Simulation summary

1. WZrCu6S8 (F-43m, cubic): r2SCAN Fröhlich coupling constant α for electrons 0.349, conduction-band polaron binding energy 12 meV, electron polaron effective mass 2.3 m0, dimensionless Fröhlich hole–phonon coupling constant 0.223, hole-polaron binding energy Eb 8.0 meV, m_pol (holes) 0.96 m0
2. calcium metaniobate (Pbam, orthorhombic), hole carriers: r2SCAN + spin-orbit coupling thermopower at 600 K for a doping level of 1e+18 cm⁻³ 746 uV/K, thermopower at 600 K for a doping level of 1e+19 cm⁻³ 548 uV/K, thermopower at 600 K for a doping level of 1e+20 cm⁻³ 351 uV/K, thermopower at 600 K for a doping level of 1e+21 cm⁻³ 164 uV/K
3. TiHf7C8 (C2/m, monoclinic): PBEsol formation enthalpy -0.97 eV per atom
4. TlPbI2Br (Cmcm): r2SCAN+rVV10 electron effective mass along a 0.25 m0, me*[010] 0.47 m0, electron effective mass along the c axis 0.79 m0